Simulation summary

SrCaSn2P2 in P4mm, #99
functional: r2SCAN+rVV10
energy above hull: 13 meV/atom
cohesive energy: 3.90 eV/atom
states at Fermi level: 0.25 per eV per atom
unenhanced Sommerfeld coefficient: 3.54 mJ/(mol K²)
density: 4.41 g/cm³
formation energy with spin-orbit coupling: -0.869 eV/atom

CuNi2Te4 in Fd-3m, #227
functional: DFT-r2SCAN
energy above hull: 7 meV/atom
cohesive energy: 3.37 eV/atom
states at Fermi level: 0.51 per eV per atom
unenhanced Sommerfeld coefficient: 8.40 mJ/(mol K²)
density: 7.28 g/cm³
formation energy with spin-orbit coupling: -0.184 eV/atom

PdTl2 in I4/mcm, (101) surface, 6.5 Å film
functional: PBEsol+DMFT
electronic heat capacity coefficient γ: 2.688 mJ/(mol K²)

MnFe3Co4 in Im-3m, #229
functional: DFT-r2SCAN
energy above hull: 0.0 meV/atom
cohesive energy: 4.75 eV/atom
states at Fermi level: 0.17 per eV per atom
unenhanced Sommerfeld coefficient: 3.20 mJ/(mol K²)
density: 8.27 g/cm³